{"formula": "AgHfVO₅", "sg": "C2/c, No. 15", "xc": "r2SCAN", "electron density-of-states effective mass [mₑ]": 1.7, "effective conduction band density of states (300 K) [cm⁻³]": 5.6e+19, "energy difference between the first and second conduction bands [eV]": 0.16, "effective mass of holes [mₑ]": 6.3, "mdh* [mₑ]": 9.8, "effective density of states in the valence band at 300 K [cm⁻³]": 7.7e+20}
{"formula": "Rb₂GeOSeS", "sg": "C2/m, No. 12", "xc": "r2SCAN+rVV10", "electron density-of-states effective mass [mₑ]": 0.42, "effective conduction band density of states (300 K) [cm⁻³]": 6.8e+18, "energy difference between the first and second conduction bands [eV]": 1.25, "effective mass of holes [mₑ]": 1.7, "mdh* [mₑ]": 1.9, "effective density of states in the valence band at 300 K [cm⁻³]": 6.8e+19}
{"formula": "Tl2U3HfO12", "sg": "R-3m", "xc": "r2SCAN", "electron density-of-states effective mass [mₑ]": 8.1, "effective conduction band density of states (300 K) [cm⁻³]": 5.8e+20, "energy difference between the first and second conduction bands [eV]": 0.03, "effective mass of holes [mₑ]": 3.4, "mdh* [mₑ]": 9.5, "effective density of states in the valence band at 300 K [cm⁻³]": 7.4e+20}
{"formula": "KBa3IrO6", "sg": "R-3c", "xc": "r2SCAN", "electron density-of-states effective mass [mₑ]": 17, "effective conduction band density of states (300 K) [cm⁻³]": 1.8e+21, "spacing of the two lowest conduction bands in the spin channel of the CBM [eV]": 0.00, "effective mass of holes [mₑ]": 15, "mdh* [mₑ]": 13, "effective density of states in the valence band at 300 K [cm⁻³]": 1.1e+21}